Calculated properties

| Formula | Space group | Functional | Remark | Result |
|---|---|---|---|---|
| aluminum arsenate | #152 | DFT (PBEsol) | - | cell volume 249.4 Å³; number of formula units Z 3 |
| Nb₃Si₂Sn₂Ti | #187 | DFT (PBEsol) | - | cell volume (16 atoms) 297.2 Å³ |
| CaO₈SnSrTi₂ | #8 | rigid-ion Morse (force field) | - | cell volume 357.2 Å³; number of atoms in the cell 26; volume per atom 13.74 Å³ |
| Gd2Ti2O7 | C2/m | rigid-ion Morse (force field) | - | cell volume 338.4 Å³; number of formula units Z 2 |
| RuRh7Ga8 | Pm-3m | DFT (r2SCAN) | - | cell volume 216.0 Å³; number of formula units Z 1 |
| CaIrLaPd | #216 | DFT (r2SCAN) | - | cell volume 353.0 Å³; number of formula units Z 4 |
| LaO₆Sr₂V | #36 | DFT (PBE) | - | cell volume (Z = 4) 672.8 Å³ |
| Ni₂RuW | #65 | hybrid DFT (HSE06) | - | cell volume 98.80 Å³; number of atoms in the cell 8 |
| selenium dioxide | #41 | rVV10 | - | cell volume 190.6 Å³; number of atoms in the cell 12 |
| AgAlCuPt | #47 | EAM (force field) | doubtful: it relaxed to a cell whose proportions differ from the given one's by over 8% | cell volume 58.49 Å³; number of atoms in the cell 4 |
| HfMn₂ | #194 | MACE-MPA-0 (machine-learned potential) | - | cell volume 170.4 Å³; number of formula units Z 4 |
| MoTa₂W | #225 | DFT (PBEsol) | - | cell volume (16 atoms) 262.8 Å³ |
| Cu₃Ni | #221 | MEAM (force field) | - | cell volume 46.30 Å³; number of formula units Z 1 |
| SrReF6 | Fm-3m | DFT (PBEsol) | - | cell volume 656.7 Å³; number of formula units Z 4 |
| BiScHf2O8 | P2 | DFT (r2SCAN) | - | cell volume 149.3 Å³; number of formula units Z 1 |
| L10 GaTi | #123 | DFT (PBE) | - | cell volume 31.45 Å³; number of formula units Z 1 |